{"formula": "Fe2USi2", "sg": "No. 139", "xc": "r²SCAN", "imaginary part of the interband dielectric function at 3 eV": 12, "imaginary part of the interband dielectric function at 5 eV": 8.8}
{"formula": "ordered InSe0.5S0.5", "sg": "No. 44", "case": "2D sheet, 1-layer", "xc": "HISS", "electron effective mass [mₑ]": 0.22}
{"formula": "AlInCaCl5F", "sg": "No. 1", "xc": "PBEsol", "bulk elastic modulus [GPa]": 16}
{"formula": "Al2BaB2O7", "sg": "No. 155", "xc": "HSE06+BSE", "electron–hole binding energy of the lowest direct excitonic state [eV]": 1.212, "first bright exciton energy EX [eV]": 5.223, "E_onset (α = 10 μm⁻¹) [eV]": 5.131, "589 nm reflectivity [%]": 5.979, "refractive index n (λ = 589 nm)": 1.647}
{"formula": "Ti5Rh2In4", "sg": "Pbam", "xc": "r²SCAN", "imaginary part of the interband dielectric function at 0.5 eV": 69, "imaginary part of the interband dielectric function at 0.75 eV": 53, "imaginary part of the interband dielectric function at 1 eV": 43, "imaginary part of the interband dielectric function at 1.25 eV": 33, "imaginary part of the interband dielectric function at 1.5 eV": 29, "imaginary part of the interband dielectric function at 2 eV": 22}
{"formula": "Ga5AlN3As3", "sg": "Cm", "xc": "PET-MAD-S 1.6 (machine-learned potential)", "enthalpy of formation [eV per atom]": -0.36}
{"formula": "SrIn8", "sg": "I4/mmm", "case": "(100) surface, 19.6 Å film", "xc": "r2SCAN+D4", "remark": "doubtful: the cells may differ in a second way, such as a distortion that only some of them made, so their differences needn't come from the stated change", "WF [eV]": 3.94}
{"formula": "BiSc4P3", "sg": "No. 194", "xc": "HSE06", "theoretical band gap including spin-orbit coupling [eV]": 0.00}
{"formula": "Ga2CuZr", "sg": "No. 129", "xc": "r²SCAN", "minimum optical phonon frequency ω_min at the Γ point (imaginary modes negative) [1/cm]": 67.66}
{"formula": "MnCdO2Cl", "sg": "No. 11", "xc": "r2SCAN+U shifted to the HSE06 gap", "refractive index at 589 nm for light polarized at 23° to a": 1.85, "refractive index at 589 nm at 12° to the c axis": 2.06, "b-axis refractive index at 589 nm": 2.06}
{"formula": "Li2Cu3Se4O14", "sg": "No. 15", "xc": "r²SCAN", "remark": "without LO-TO splitting", "maximum zone-center phonon frequency (no LO-TO splitting) [1/cm]": 902}
{"formula": "Ni9FeSi2", "sg": "No. 123", "xc": "r²SCAN", "density of electronic states at εF [per eV per atom]": 0.46}
{"formula": "Sr3SiO", "sg": "No. 62", "case": "N substitutional on Si", "xc": "DD-RSH-CAM", "(0/1+) thermodynamic transition level above the valence band edge [eV]": 0.36, "(0/1+) thermodynamic transition level below the conduction band edge [eV]": 0.29}
{"formula": "PaF4", "sg": "No. 114", "xc": "r²SCAN", "Pa local moment [μB]": 0.82}
{"formula": "Ir2MgS6", "sg": "No. 65", "xc": "PBEsol", "volume per atom [Å³ per atom]": 18.3}
{"formula": "RhAs2", "sg": "P21/c", "case": "N on As's site, site 4e at 0.16 0.13 0.82, in the growth that favours it most", "xc": "r2SCAN with HSE06 band edges", "defect formation energy at mid-gap [eV]": 3.31}
{"formula": "Fd-3m YNi2(110) on Fm-3m Cu(110), fit 3", "xc": "r2SCAN+rVV10", "work of separation (WoS) [J/m²]": 4.05, "d_min (film–substrate) [angstrom]": 2.43, "work function difference (YNi2 minus Cu) [eV]": -0.490}
{"formula": "GaIn2BiS6", "sg": "No. 11", "case": "n-type conduction", "xc": "HSE06 + spin-orbit coupling", "maximum power factor divided by relaxation time at 300 K [×10¹⁰ W/(m K² s)]": 5.6, "maximum power factor divided by relaxation time at 600 K [×10¹⁰ W/(m K² s)]": 11, "maximum power factor divided by relaxation time at 900 K [×10¹⁰ W/(m K² s)]": 17}
{"formula": "SiS2", "sg": "No. 14", "case": "B substitutional on Si", "xc": "r2SCAN+rVV10 with HSE06 band edges", "number of unpaired spins in charge state +1": 0.00, "number of unpaired spins in charge state 0": 1, "number of unpaired spins in charge state -1": 0.00}
{"formula": "PuNa2KO5", "sg": "No. 71", "xc": "r²SCAN", "n-type DOS effective mass [mₑ]": 9.8, "effective DOS Nc (T = 300 K) [cm^-3]": 7.7e+20, "splitting between the lowest CB and the next like-spin CB [eV]": 0.01, "hole effective mass [mₑ]": 5.2, "valence-band density-of-states effective mass [mₑ]": 7.5, "effective density of states for holes at T = 300 K [cm^-3]": 5.1e+20}
{"formula": "V3WSe8", "sg": "Cm", "xc": "r2SCAN+U+rVV10 and PBEsol+U", "static εr": 24.0}
{"formula": "Ni7Ca3B2", "sg": "No. 166", "xc": "r²SCAN", "superconducting Tc (mu* = 0.10) [K]": 0.00, "superconducting Tc (mu* = 0.16) [K]": 0.00}
{"formula": "C15 YPt2 (110)/trigonal Sb2Te (0001) junction", "xc": "r2SCAN+rVV10", "work of separation (WoS) [J/m²]": 1.71, "d_min (film–substrate) [angstrom]": 2.58, "work function difference (YPt2 minus Sb2Te) [eV]": 0.16}
{"formula": "IrRh3Nb12", "sg": "No. 47", "xc": "r²SCAN", "Nb-4d N(EF) per eV per Nb atom": 0.55, "Rh-4d N(EF) per eV per Rh atom": 0.41, "Ir-5d N(EF) per eV per Ir atom": 0.27}
{"formula": "ZrAgZn2", "sg": "Cmcm", "xc": "r²SCAN", "Zr-4d N(EF) per eV per Zr atom": 1.58, "Ag-4d N(EF) per eV per Ag atom": 0.069, "Zn-3d N(EF) per eV per Zn atom": 0.016}
{"formula": "tetradymite (Bi2Te2S)", "xc": "r2SCAN+rVV10", "rms atomic displacement of bismuth per Cartesian direction at 0 K [angstrom]": 0.038, "rms atomic displacement of tellurium per Cartesian direction at 0 K [angstrom]": 0.040, "rms atomic displacement of sulfur per Cartesian direction at 0 K [angstrom]": 0.059}
{"formula": "Sn(100) on SnO2(100) (rutile structure)", "xc": "r2SCAN+rVV10", "remark": "this method failed a lab check: a work of adhesion's change between two substrates", "interfacial cleavage energy [J/m²]": 0.790, "work of adhesion (capped at twice the metal surface energy) [J/m²]": 0.786, "contact angle θ [°]": 71.1}
{"formula": "RhCoSrO6", "sg": "No. 1", "xc": "r2SCAN+U", "occupation n_3d per Co atom": 6.9, "occupied Co 3d band center relative to the valence band maximum [eV]": -3.49, "occupation n_4d per Rh atom": 6.5, "occupied Rh 4d band center relative to the valence band maximum [eV]": -4.44, "occupation n_2p per O atom": 4.8, "occupied O 2p band center relative to the valence band maximum [eV]": -2.78}
{"formula": "LaPN2", "sg": "No. 15", "xc": "r²SCAN", "n-type DOS effective mass [mₑ]": 1.2, "effective DOS Nc (T = 300 K) [cm^-3]": 3.2e+19, "energy difference between the first and second conduction bands [eV]": 0.28, "hole effective mass [mₑ]": 1.7, "valence-band density-of-states effective mass [mₑ]": 3.8, "effective density of states for holes at T = 300 K [cm^-3]": 1.9e+20}
{"formula": "AgBaTeF", "sg": "No. 129", "case": "F vacancy defect, Δμ at the growth limit of lowest defect ΔHf", "xc": "r2SCAN+rVV10 with HSE06 band edges", "defect formation energy at mid-gap [eV]": 1.70}
{"formula": "Ga4La5", "sg": "No. 12", "xc": "r²SCAN", "enthalpy of formation [eV per atom]": -0.61}
{"formula": "W7Nb", "sg": "No. 123", "xc": "r2SCAN+SOC", "volume per atom [Å³ per atom]": 16.1}